We ran r²SCAN on disilicon carbide [P21] and found that its conventional cell volume is 158.8 Å³, its number of formula units Z is 4 and its volume per atom is 13.23 Å³.
We ran GGA-PBE on half-Heusler MgNiBi [F-43m] and found that its cell volume V (12 atoms) is 247.3 Å³ and its volume per atom is 20.60 Å³.
We ran r²SCAN+SOC on GeC [P3m1] and found that its volume of the conventional unit cell is 119.1 Å³, its number of formula units Z is 5 and its volume per atom is 11.91 Å³.
We ran HSE06+D3 on C6H6N2O4S [Cc] and found that its unit cell volume (76 atoms) is 770.3 Å³.
We ran r²SCAN on LaPt6Sb [P4/mmm] and found that its unit cell volume (Z = 1) is 141.6 Å³ and its volume per atom is 17.70 Å³.
When Cs20BiAs3S16F8 [Cm] is calculated with HSEsol, the unit cell volume is 3374 Å³ and the number of formula units Z is 2.
We ran r²SCAN+rVV10 on CsPbPuCl6 [P1] and found that its volume of the conventional unit cell (Z = 1) is 278.0 Å³.
When ZrSiN2O [Cc] is calculated with SevenNet-0+D3(BJ) (machine-learned potential), the volume of the conventional unit cell (Z = 4) is 313.1 Å³.
We ran GGA-PBE on strontium lanthanum gallate [I4mm] and found that its unit cell volume is 191.7 Å³ and its number of formula units Z is 2.
When ScPtAu [I4mm] is calculated with r²SCAN, the unit cell volume is 106.1 Å³ and the number of atoms in the cell is 6.
We ran r²SCAN on Zr6Ti4CuAg [I4/mmm] and found that its volume of the unit cell (24 atoms) is 475.2 Å³.
When ZrMnPd6 [P4/mmm] is calculated with r²SCAN, the cell volume V is 123.8 Å³, the number of atoms in the cell is 8 and the volume per atom is 15.47 Å³.
When WMoSiGe3 [Amm2] is calculated with r²SCAN, the unit cell volume is 175.6 Å³, the number of formula units Z is 2 and the volume per atom is 14.63 Å³.
When Ge3Hf3N8 [P-6] is calculated with GGA-PBE, the cell volume V (Z = 1) is 210.0 Å³ and the volume per atom is 15.00 Å³.
When Ta2VN3 [P-62m] is calculated with r²SCAN, the cell volume (Z = 1) is 64.92 Å³.
We ran GGA-PBE on ZrTiS4 [P-4m2] and found that its unit cell volume is 118.5 Å³ and its number of formula units Z is 1.